* LaRh2As2 (lanthanum rhodium arsenide) (I4/mmm, No. 139): DFT (r2SCAN) interband contribution to ε2 at 0.5 eV 61, interband contribution to ε2 at 0.75 eV 43, interband contribution to ε2 at 1 eV 31, interband contribution to ε2 at 1.25 eV 25, interband contribution to ε2 at 1.5 eV 20, interband contribution to ε2 at 2 eV 15
* BiCu2Te2 (P63/mmc): r²SCAN+rVV10 interband contribution to ε2 at 3 eV 13, interband contribution to ε2 at 5 eV 8.9